With r2SCAN, we obtain for a (010) slab of Cu$_2$Au (space group Cmmm, orthorhombic) a work function of 4.8 eV.
Calculations on a neutral Ag-on-Rh antisite in YRhAuAg (space group Pmmm) (32-atom cell) with MGGAC yield a density of states within about 0.4 eV of the Fermi level of 0.437 states/eV per atom.
Calculations on Al$_8$NP$_7$ (space group P$\bar{4}$m2, tetragonal) with GFN1-xTB (tight binding) yield a volume of 20 Å³ per atom.
With HSE06, we obtain for C on O's site next to Mo on In's site in bixbyite In2O3 (space group Ia-3) (remark: the host may rearrange around C_O–Mo_In(+8); C_O–Mo_In(+8) may not be converged; a level of C_O–Mo_In may be missing; shallow levels aren't counted) a highest stable charge of 8 e.
Calculations on Sr$_2$AgZn$_4$Al$_3$ (space group P$\bar{4}$m2, tetragonal) with r2SCAN yield a states at the Fermi level per eV per atom of its element (Sr 4d) of 0.69, a states at the Fermi level per eV per atom of its element (Ag 4d) of 0.059, a states at the Fermi level per eV per atom of its element (Zn 3d) of 0.012 and a states at the Fermi level per eV per atom of its element (Al 3p) of 0.58.
Calculations on the junction between La$_{0.5}$Bi$_{0.5}$Ga$_{0.5}$In$_{0.5}$O$_3$ and Sr$_{0.5}$Pb$_{0.5}$SnO$_3$, pseudomorphic on K$_{0.5}$Na$_{0.5}$NbO$_3$(001) with a dielectric-dependent hybrid+SOC (remark: this method failed a lab check: barrier for electrons) yield an electron barrier from the first layer into the second of -0.876 eV.
With r²SCAN+U+rVV10, we obtain for Co$_2$PuCl$_8$ (space group P$\bar{1}$, triclinic) a nearest neighbours (Co–Cl) of 2.42 Å and a nearest neighbours (Pu–Cl) of 2.61 Å.
Calculations on 2H-MoTe$_2$ (space group P6$_3$/mmc, hexagonal) (+0.5% [11$\bar{2}$0] uniaxial strain) with rev-vdW-DF2 yield a lowest optical phonon at the zone centre (negative if imaginary) of 24.56 cm⁻¹.
Calculations on RbCuUSe3 (space group Cmcm) with r²SCAN+rVV10 shifted to the HSE06 gap yield a refractive index at long wavelengths of 2.41, an electronic permittivity of 5.82, a refractive index at 589 nm of 2.66, a birefringence at long wavelengths of 0.345, a birefringence at 589 nm of 0.614 and an onset of direct absorption at 1 per μm of 2.34 eV.
Calculations on MgHgZn$_4$Te$_6$ (space group P3m1, trigonal) with HSE06 yield a formation energy of -0.6 eV per atom.
Calculations on Cs$_2$Sn$_2$Cl$_5$I (space group Amm2, orthorhombic) (ε$_{biax}$ = +2% in the (001) plane, all other strains zero) with PBEsol yield an energy relative to the unstrained cell of 4.789 meV/atom and a mean in-plane stress, positive in tension of 1.011 GPa.
With r²SCAN shifted to the HSE06 gap, we obtain for Mg$_3$Mo$_2$O$_8$(OH)$_2$ (space group P2$_1$/c, monoclinic) a refractive index at long wavelengths of 1.83, an electronic permittivity of 3.36, a refractive index at 589 nm of 1.87, a birefringence at long wavelengths of 0.029, a birefringence at 589 nm of 0.032 and a Abbe number of 33.